First-principles data

According to r²SCAN with HSE06's shift, amorphous Nb59Ta41 oxide (remark: a learned potential made the glass) has a theoretical Tauc-plot optical bandgap of 4.294 eV and an index of refraction at 633 nm of 2.157.
According to r2SCAN, Sr2ZnHfS5 [Cmc2_1] has a frequency ω of the strongest infrared-active mode of 146 cm^-1, a band strength A of the most intense IR absorption of 1037 km/mol, a sum of IR intensities of 3899 km/mol and a max. polar LO freq. of 362 cm^-1.
According to r²SCAN with HSE06 band edges, the point defect Tm_Ta in Ta9VO25 [I-4] (at (0.12, 0.68, 1.0), Wyckoff 8g, synthesis conditions most conducive to this defect) has a formation energy with the Fermi level at midgap of 2.31 eV.
According to r²SCAN+U+rVV10 shifted to the HSE06 gap, TlCaVBr6 [C2/c] has a refractive index n at 31° from [100] (λ = 589 nm) of 2.08, an index of refraction along b at a wavelength of 589 nm of 2.13 and a refractive index n for 589 nm light polarised at 32° to the c axis of 2.17.
According to HSE06 + spin-orbit coupling, electrons in SnP2O7 [P-1] has a 600 K Seebeck coefficient when doped to 1e+18 carriers per cubic centimeter of -529 uV/K, a 600 K Seebeck coefficient when doped to 1e+19 carriers per cubic centimeter of -333 uV/K, a 600 K Seebeck coefficient when doped to 1e+20 carriers per cubic centimeter of -152 uV/K and a 600 K Seebeck coefficient when doped to 1e+21 carriers per cubic centimeter of -36 uV/K.
According to r2SCAN, NaAu3TiTe4 [P-43m] has a V/N of 30.3 A^3/atom.
According to r2SCAN, CsNaRuF6 [P312] has a V/N of 20.0 A^3/atom.
According to HISS, ordered Ge0.8Si0.2 [I4/mmm] has a density of states within about 0.2 eV of the Fermi energy of 0.279 states/eV per atom.